First-principles data

According to DFT-r2SCAN, PdPtAuZn [P4mm] has a palladium 4d density of states at the Fermi energy per eV per palladium atom of 0.17, a platinum 5d density of states at the Fermi energy per eV per platinum atom of 0.34, a gold 5d density of states at the Fermi energy per eV per gold atom of 0.15 and a zinc 3d density of states at the Fermi energy per eV per zinc atom of 0.009.